Simulation summary

| Crystal | Symmetry | System | Theory | Result |
|---|---|---|---|---|
| ordered AlSb₀.₅As₀.₅ | P-4m2 | (4+4) SL | PET-OMat-S (machine-learned potential) | average lattice thermal conductivity at 300 K 23.32 W/(m K); 300 K lattice thermal conductivity (LTC) transverse to the c axis 27.05 W/(m K); lattice contribution to the c-axis thermal conductivity at 300 K 15.85 W/(m K); mean κ_lat of the monoisotopic crystal at T = 300 K 23.59 W/(m K) |
| PdCdCs₂F₆ | I4/mmm | - | r²SCAN | NN Pd–F separation 1.99 Å; NN Cd–F separation 2.10 Å; NN Cs–F separation 3.06 Å |
| C11H20Cl2GeN2 | Cc | - | r2SCAN+rVV10 | electric field gradient V_zz at Ge -18.8 ×10²¹ V/m²; germanium electric field gradient (EFG) asymmetry parameter 0.26; size of the Ge NMR quadrupolar coupling C_Q 89.2 MHz; position of the highest-frequency peak in the germanium NQR spectrum 14.8 MHz |
| Ba3Ta2S7 | Cmmm | - | r2SCAN+rVV10 | unscreened intraband plasma energy 3.20 eV; lowest bare plasma energy over all polarisations 1.38 eV; lowest bulk plasmon energy 1.39 eV; above-plasmon transparency window width 0.47 eV; fraction of incident sunlight absorbed by an opaque specimen 64 %; visible light transmittance of a 10 nm film 66 % |